Simulation summary

r2SCAN run on AgSb (C2/m) finished: real part of the dielectric function at 633 nm = 2.4, imaginary relative permittivity (2nk) at 633 nm = 11
r2SCAN run on Mg2AuGa2 (C2/m) finished: real part of the dielectric function at 633 nm = -5.5, imaginary relative permittivity (2nk) at 633 nm = 23
r2SCAN run on Zr3Rh4Sn (Pm) finished: real part of the dielectric function at 633 nm = 7.3, imaginary relative permittivity (2nk) at 633 nm = 20
r2SCAN run on YNi4Sn (Cmmm) finished: real part of the dielectric function at 633 nm = -8.9, imaginary relative permittivity (2nk) at 633 nm = 16